{"formula": "SnTe2", "sg": "P63mc", "xc": "r2SCAN+rVV10", "density of states N(E) averaged over approximately E_F ± 0.2 eV [states/eV per atom]": 0.321}
{"formula": "MgMnAu4", "sg": "P4/mmm, #123", "xc": "r²SCAN", "magnitude of m_s(Mn) with SOC [μ_B]": 4.19}
{"formula": "Cs2K2OBr2", "sg": "I4/mmm, #139", "xc": "GGA-PBEsol", "incompressibility [GPa]": 15}
{"formula": "Pt2CuZn5", "sg": "I4/mmm, #139", "xc": "r²SCAN", "average Bader volume of Pt [Å³]": 19.1, "average Bader volume of Cu [Å³]": 13.1, "average Bader volume of Zn [Å³]": 11.8}
{"formula": "LiCeP4O12", "sg": "C2/c", "case": "(20-1) surface, ending in O over O and P, from the bulk band edges", "xc": "HSE", "conduction band minimum below the vacuum level [eV]": 3.29}
{"formula": "Li3PuTi2Se6", "sg": "C2/m, #12", "xc": "r²SCAN", "computed energy gap E_g in the insulating spin channel [eV]": 1.65}
{"formula": "Ti3S2Se4", "sg": "P3m1, #156", "case": "under biaxial strain of -1% in the (0001) plane", "xc": "rVV10", "lowest q = 0 optical phonon frequency ν_opt (minus sign if imaginary) [cm⁻¹]": 24.88}
{"formula": "diamond (C)", "case": "-1.2% uniaxial strain parallel to [111]", "measured": "unstrained C (diamond, Fd-3m): electronic permittivity = 5.7, refractive index = 2.42 (at 514.5 nm); unstrained C (graphite, P63/mmc): size of the birefringence = 0.5 (single crystal)", "xc": "GGA-PBEsol", "lowest q = 0 optical phonon frequency ν_opt (minus sign if imaginary) [cm⁻¹]": 1309, "mean clamped-ion dielectric constant": 5.782, "static refractive index n(0) averaged over directions": 2.405, "signed birefringence (n_ε − n_ω)": -0.027}
{"formula": "CuAg6Zn5", "sg": "Immm, #71", "xc": "r²SCAN", "reflectivity at 450 nm [%]": 62, "reflectivity at 550 nm [%]": 68, "reflectivity at 633 nm [%]": 86, "reflectivity at 650 nm [%]": 89}
{"formula": "Ru6Al5Sn", "sg": "Cmmm", "xc": "PET-MAD-S 1.6 (machine-learned potential)", "incompressibility [GPa]": 198}
{"formula": "ReTiSe4", "sg": "Cmmm", "xc": "PBEsol+DMFT", "max. long-lived d moment (PM state) [μ_B]": 0.114, "largest instantaneous d-shell magnetic moment [μ_B]": 1.542, "effective mass enhancement": 1.035}
{"formula": "YAG (Y3Al5O12)", "sg": "Ia-3d, #230", "case": "(110) slab", "xc": "r²SCAN", "surface formation energy [J m-2]": 2.31}
{"formula": "Cs2Ni3CoF12", "sg": "C2/m, #12", "xc": "HSE", "computed VBM–CBM gap [eV]": 0.00}
{"formula": "Pmn21 Cu3AsS4(010) deposited on Fm-3m GeTe(111)", "xc": "r2SCAN+rVV10", "work of separation W_sep [J m-2]": 0.44, "minimum atom–atom distance between film and substrate [Å]": 2.17, "interface dipole barrier [eV]": 0.65}
{"formula": "ErNiSn", "sg": "Pnma, #62", "xc": "r²SCAN", "bulk resistivity times mean free path along the axis where the product is largest [×10⁻¹⁶ Ω m²]": 24.9}
{"formula": "CaY8", "sg": "I4/mmm", "case": "(110) surface, 15.0 Å film", "xc": "HSE", "computed VBM–CBM gap [eV]": 0.00}
{"formula": "Ag3GaAl3", "sg": "P63/m, #176", "xc": "r²SCAN", "average Bader volume of Ag [Å³]": 19.5, "average Bader volume of Ga [Å³]": 17.0, "average Bader volume of Al [Å³]": 13.7}
{"formula": "HfAuCuIn", "sg": "F-43m", "case": "on the lattice of HfPdCuIn", "xc": "mBEEF", "density of states N(E) averaged over approximately E_F ± 0.2 eV [states/eV per atom]": 0.305, "mean Fermi speed [10⁵ m/s]": 7.534}
{"formula": "La7Pt5In6Ge3", "sg": "P-6, #174", "xc": "r²SCAN", "shortest Pt–Ge distance [Å]": 2.55, "shortest Pt–In distance [Å]": 2.79, "shortest La–Pt distance [Å]": 3.05, "shortest La–Ge distance [Å]": 3.15}
{"formula": "cubic pyrochlore Ca2Ta2O7", "case": "electrons as charge carriers", "xc": "HSE06 + spin-orbit coupling", "S (600 K, doping 1e+18 cm⁻³) [μV/K]": -665, "S (600 K, doping 1e+19 cm⁻³) [μV/K]": -468, "S (600 K, doping 1e+20 cm⁻³) [μV/K]": -278, "S (600 K, doping 1e+21 cm⁻³) [μV/K]": -123}
{"formula": "R-3m NaRhO2(0001) with a P42/nmc ZrO2(101) overlayer", "xc": "r2SCAN+rVV10 with HSE06 band edges", "valence band offset E_v(ZrO2) − E_v(NaRhO2) [eV]": -4.26, "conduction band offset E_c(ZrO2) − E_c(NaRhO2) [eV]": -1.81}
{"formula": "quartz (SiO2)", "sg": "P3221, #154", "case": "nearest-neighbor Li(i)–Ga(Si) pair", "xc": "HSE", "remark": "Ga_Si–Li_i(-2) can rearrange into a lower defect; the host may rearrange around Ga_Si–Li_i(-2); some electrons of Ga_Si–Li_i(-2) may be the host's own; Ga_Si–Li_i can rearrange into a lower defect", "transition level (0/−2) above E_v [eV]": 7.42, "transition level (0/−2) below E_c [eV]": 0.36}
{"formula": "CdSc2S4 thiospinel", "xc": "revTPSS", "ΔH_f [eV/atom]": -1.62}
{"formula": "CuIn2Bi", "sg": "R3m", "case": "at 3 GPa", "xc": "r²SCAN", "a [Å]": 4.318, "c-axis lattice parameter [Å]": 17.50, "mass per unit volume [g/cm³]": 8.854, "⟨d_NN⟩ [Å]": 2.710, "shortest Bi nearest-neighbour distance [Å]": 2.790, "distance from Bi to its farthest first-shell neighbor [Å]": 3.157}